Q: What does v2-sregTM give for Al2GaAu2 in Cmc21 (remark: doubtful)?
A: The density of states within about 0.2 eV of the Fermi energy is 0.310 states/eV per atom.

Task: estimate the GGA-PBEsol result for Zn4Al6Sr in P-6m2 (remark: without LO-TO splitting).
Answer: top zone-centre optical mode 310 cm-1

Q: What does r²SCAN give for amorphous Al32.1Zr6.1Hf5.2O28.3N28.3 (remark: a learned potential made the glass)?
A: The zero-frequency dielectric constant is 12.691.

Q: What does phonons alone in PBEsol, at 300 K give for Al4Be16Rh3Ru in P3m1?
A: The electron mean free path at 300 K is 18.4 nm.

Task: estimate the r2SCAN+D3(BJ) result for Cs2LuScTe4 in R-3m (1 + 1 superlattice).
Answer: electron effective mass m* 0.63 m_e

Task: estimate the r2SCAN+rVV10 with HSE06 band edges result for a film of cubic BaS(100) on hexagonal MoTe2(0001).
Answer: valence band step from the substrate to the film -0.02 eV and conduction band step from the substrate to the film 1.83 eV

Task: estimate the r²SCAN result for FeMnNb in Imma.
Answer: elastic constant C11 266 GPa, elastic constant C12 75.3 GPa, elastic constant C13 99.4 GPa, elastic constant C22 294 GPa, elastic constant C23 77.2 GPa and elastic constant C33 260 GPa

Q: What does r²SCAN give for L12 Mn3Ge?
A: The G-modulus is 68 GPa and the E is 160 GPa.